Calculated properties

compound, space group, system, functional, remark, result
clinoenstatite (magnesium metasilicate), "P2_1/c, monoclinic", "Mg_Si, at (0.05, 0.16, 0.82), Wyckoff 4e, for the growth condition that minimizes the defect's E_f", r²SCAN with HSE06 band edges, -, "formation energy (charge +2, Fermi level at VBM) 2.77 eV; formation energy (charge +1, Fermi level at VBM) 3.11 eV; formation energy (charge -1, Fermi level at VBM) 5.82 eV; formation energy (charge -2, Fermi level at VBM) 8.76 eV"
Ga2InSb3, "Cc, monoclinic", "In_Ga, Wyckoff 4a (0.5, 0.25, 1.0), at the chemical potential limit that most favors the defect", r²SCAN+rVV10 with HSE06 band edges, -, "formation energy (charge 0, Fermi level at VBM) 0.05 eV"
tin monotelluride, "Pnma, orthorhombic", "Sb_Sn, growth conditions giving the lowest defect formation energy", r²SCAN+rVV10 with HSE06 band edges, -, "formation energy (charge +1, Fermi level at VBM) 0.11 eV; formation energy (charge 0, Fermi level at VBM) 0.58 eV; formation energy (charge -1, Fermi level at VBM) 1.76 eV"
brannerite-type zinc metavanadate, -, "Ho_Zn, growth conditions giving the lowest defect formation energy", r²SCAN with HSE06 band edges, further charges may be stable, "formation energy (charge +1, Fermi level at VBM) -1.73 eV; formation energy (charge 0, Fermi level at VBM) 1.05 eV"
SrBi2Nb2O9, Cmc21, "Li on Sr's site, in the growth that favours it most", r²SCAN with HSE06 band edges, further charges may be stable, "formation energy (charge +1, Fermi level at VBM) 1.10 eV; formation energy (charge -1, Fermi level at VBM) 2.63 eV"
Mg2O8Pt3, "C2/m, monoclinic", "Mg_i, μi fixed by the host's decomposition phases", r²SCAN with HSE06 band edges, further charges may be stable, "formation energy (charge +2, Fermi level at VBM) 0.92 eV; formation energy (charge +1, Fermi level at VBM) 2.29 eV"
Al2As4Sr3, "C2/c, monoclinic", "Tm_Sr, at (0, 0.1, 0.25), Wyckoff 4e, for the growth condition that minimizes the defect's E_f", r²SCAN+rVV10 with HSE06 band edges, -, "formation energy (charge +1, Fermi level at VBM) -0.19 eV; formation energy (charge 0, Fermi level at VBM) 1.55 eV"
chalcopyrite cadmium germanium diphosphide, "I-42d, tetragonal", "Er_Cd, growth conditions giving the lowest defect formation energy", r²SCAN with HSE06 band edges, -, "formation energy (charge +1, Fermi level at VBM) 0.86 eV; formation energy (charge 0, Fermi level at VBM) 2.48 eV; formation energy (charge -1, Fermi level at VBM) 4.19 eV; formation energy (charge -2, Fermi level at VBM) 6.39 eV; formation energy (charge -3, Fermi level at VBM) 8.35 eV"
C9H5N3, "P2_1/c, monoclinic", "V_N, 4e site (0.38, 0.04, 0.66), in equilibrium with the decomposition products of the host", r²SCAN+rVV10 with HSE06 band edges, -, "formation energy (charge +1, Fermi level at VBM) 0.87 eV; formation energy (charge 0, Fermi level at VBM) 0.90 eV; formation energy (charge -1, Fermi level at VBM) 3.04 eV"
rhombohedral yttrium oxide fluoride, -, "Zr_Y, growth conditions giving the lowest defect formation energy", r²SCAN with HSE06 band edges, -, "formation energy (charge +1, Fermi level at VBM) -4.12 eV; formation energy (charge 0, Fermi level at VBM) 1.40 eV; formation energy (charge -1, Fermi level at VBM) 7.33 eV; formation energy (charge -2, Fermi level at VBM) 13.64 eV; formation energy (charge -3, Fermi level at VBM) 20.20 eV"
IGZO, "R3m, rhombohedral", "Ta_Zn, growth conditions giving the lowest defect formation energy", r²SCAN with HSE06 band edges, further charges may be stable, "formation energy (charge +3, Fermi level at VBM) -6.75 eV"
CuLiO, "I4/mmm, tetragonal", "Li_Cu, growth conditions giving the lowest defect formation energy", r²SCAN with HSE06 band edges, -, "formation energy (charge 0, Fermi level at VBM) 0.36 eV"
monoclinic strontium metaniobate, -, "O_i, growth conditions giving the lowest defect formation energy", r²SCAN with HSE06 band edges, -, "formation energy (charge +4, Fermi level at VBM) -1.16 eV; formation energy (charge +1, Fermi level at VBM) 0.98 eV; formation energy (charge 0, Fermi level at VBM) 2.24 eV; formation energy (charge -2, Fermi level at VBM) 7.43 eV"
Bi6O12W, "R-3, rhombohedral", "F_O, at (0.04, 0.17, 0.88), Wyckoff 18f, defect E_form minimized over allowed chemical potentials", r²SCAN+rVV10 with HSE06 band edges, further charges may be stable, "formation energy (charge +1, Fermi level at VBM) -1.66 eV"
PtSbSi, "Pbca, orthorhombic", "V_Pt, growth conditions giving the lowest defect formation energy", r²SCAN with HSE06 band edges, -, "formation energy (charge 0, Fermi level at VBM) 2.82 eV; formation energy (charge -1, Fermi level at VBM) 3.23 eV; formation energy (charge -2, Fermi level at VBM) 3.77 eV"
AgGaO4Zn2, "I-42m, tetragonal", "Ag_Zn, μi fixed by the host's decomposition phases", r²SCAN with HSE06 band edges, -, "formation energy (charge +1, Fermi level at VBM) 0.91 eV; formation energy (charge 0, Fermi level at VBM) 0.81 eV; formation energy (charge -1, Fermi level at VBM) 2.08 eV"